{"compound": "platinum monogermanide (001) on top of magnesium oxide (100)", "method": "r2SCAN+rVV10", "remark": "this method failed a lab check: work of separation", "work of interfacial separation [J m⁻²]": 0.591}
{"compound": "TiRu(100) on top of tin(IV) fluoride (001)", "method": "r2SCAN+rVV10", "remark": "this method failed a lab check: work of separation", "work of interfacial separation [J m⁻²]": 0.83}
{"compound": "trinickel silicide (110) on top of trigonal lanthanum oxide (0001)", "method": "r2SCAN+rVV10", "remark": "this method failed a lab check: work of separation", "work of interfacial separation [J m⁻²]": 2.08}
{"compound": "ditantalum nitride (11-2-1) on top of TiAlN2(001) [rock salt (100)]", "method": "r2SCAN+rVV10", "work of interfacial separation [J m⁻²]": 4.02, "minimum distance across the interface d_min [angstrom]": 2.05, "contact potential across the interface [eV]": 2.64}
{"compound": "chromium(110) coating on Al-terminated Nb2AlC(0001) (211 MAX type)", "method": "r2SCAN+rVV10", "work of separation (WoS) [J m⁻²]": 3.77, "adhesion work (no more than twice the surface energy of the metal) [J m⁻²]": 3.77, "contact angle [deg]": 78, "interface distance d_int [angstrom]": 2.15}
{"compound": "Ta2Ni(101) on top of SrMg2N2(0001)", "method": "r2SCAN+rVV10", "remark": "this method failed a lab check: work of separation", "work of interfacial separation [J m⁻²]": 2.56}
{"compound": "palladium(001) coating on Si-terminated titanium silicon carbide (0001) (312 MAX type)", "method": "r2SCAN+rVV10", "remark": "this method failed its lab check", "work of separation (WoS) [J m⁻²]": 5.35, "adhesion work (no more than twice the surface energy of the metal) [J m⁻²]": 4.20, "contact angle [deg]": 0}
{"compound": "Cu3Au(111) on SnO2-ended BaSnO3(001) (cubic perovskite structure)", "method": "r2SCAN+rVV10", "remark": "this method failed a lab check: a work of adhesion's change between two substrates", "work of separation (WoS) [J m⁻²]": 1.48, "adhesion work (no more than twice the surface energy of the metal) [J m⁻²]": 1.48, "contact angle [deg]": 95}
{"compound": "lithium fluoride (100) on top of indium phosphide (110)", "method": "r2SCAN+rVV10", "work of interfacial separation [J m⁻²]": 0.224, "minimum distance across the interface d_min [angstrom]": 2.32, "interfacial dipole [eV]": -1.32}
{"compound": "tin disulfide (0001) on top of indium monoselenide (0001) (P-6m2)", "method": "r2SCAN+rVV10", "work of interfacial separation [J m⁻²]": 0.219, "minimum distance across the interface d_min [angstrom]": 3.56, "interfacial dipole [eV]": -0.0329}
{"compound": "CoAl(110) on Zr-ended CaZrO3(010) (orthorhombic perovskite structure)", "method": "r2SCAN+rVV10", "remark": "this method failed a lab check: a work of adhesion's change between two substrates", "work of separation (WoS) [J m⁻²]": 1.42, "adhesion work (no more than twice the surface energy of the metal) [J m⁻²]": 1.42, "contact angle [deg]": 118}
{"compound": "Ia-3 In2O3(110) on Ia-3 Sc2O3(110)", "method": "r2SCAN+rVV10", "work of interfacial separation [J m⁻²]": 3.09, "minimum distance across the interface d_min [angstrom]": 2.09, "interfacial dipole [eV]": 0.845}
{"compound": "thallium chloride (100) on top of K2PtS2(011)", "method": "r2SCAN+rVV10", "work of interfacial separation [J m⁻²]": 0.428, "minimum distance across the interface d_min [angstrom]": 2.88, "interfacial dipole [eV]": 0.172}
{"compound": "magnesium germanium phosphide (110) on top of SrMg2Sb2(0001)", "method": "r2SCAN+rVV10", "work of interfacial separation [J m⁻²]": 0.79, "minimum distance across the interface d_min [angstrom]": 2.46, "interfacial dipole [eV]": 0.93}
{"compound": "silver metagermanate (001) on top of Ca4Sb2O(001)", "method": "r2SCAN+rVV10", "work of interfacial separation [J m⁻²]": 1.95, "minimum distance across the interface d_min [angstrom]": 2.13, "interfacial dipole [eV]": 1.71}
{"compound": "iron(100) on top of zinc telluride (100), fit 2", "method": "r2SCAN+rVV10", "remark": "this method failed a lab check: work of separation", "work of interfacial separation [J m⁻²]": 1.47}
{"compound": "cesium dichloroiodide (0001) on top of hexagonal molybdenum ditelluride (0001), fit 2", "method": "r2SCAN+rVV10", "work of interfacial separation [J m⁻²]": 0.171, "minimum distance across the interface d_min [angstrom]": 3.69, "interfacial dipole [eV]": 0.0358}
{"compound": "hafnium disulfide (0001) on top of terbium arsenate (100)", "method": "r2SCAN+rVV10", "work of interfacial separation [J m⁻²]": 0.34, "minimum distance across the interface d_min [angstrom]": 2.93, "interfacial dipole [eV]": -0.20}
{"compound": "molybdenum mononitride (10-10) on top of tungsten mononitride (10-12)", "method": "r2SCAN+rVV10", "work of interfacial separation [J m⁻²]": 4.71, "minimum distance across the interface d_min [angstrom]": 1.88}
{"compound": "lanthanum dihydride (110) on top of magnesium aluminate (110)", "method": "r2SCAN+rVV10", "remark": "this method failed a lab check: work of separation", "work of interfacial separation [J m⁻²]": 1.31}
{"compound": "Im-3m Ta(100) on Fm-3m NaI(100)", "method": "r2SCAN+rVV10", "remark": "this method failed a lab check: work of separation", "work of interfacial separation [J m⁻²]": 0.47}
{"compound": "IrGe(001) on top of cadmium diphosphide (100)", "method": "r2SCAN+rVV10", "remark": "this method failed a lab check: work of separation", "work of interfacial separation [J m⁻²]": 1.49}
{"compound": "scandium disilicate (010) on top of beryllium oxide (10-10)", "method": "r2SCAN+rVV10", "work of interfacial separation [J m⁻²]": 1.46, "minimum distance across the interface d_min [angstrom]": 1.67, "interfacial dipole [eV]": -1.58}
{"compound": "titanium disilicide (010) (Cmcm) on top of SrTl(100)", "method": "r2SCAN+rVV10", "work of interfacial separation [J m⁻²]": 2.07, "minimum distance across the interface d_min [angstrom]": 2.96, "contact potential across the interface [eV]": 2.47}
{"compound": "strontium titanate (100) on top of Y3TaO7(010)", "method": "r2SCAN+rVV10", "work of interfacial separation [J m⁻²]": 1.65, "minimum distance across the interface d_min [angstrom]": 1.78, "interfacial dipole [eV]": 0.265}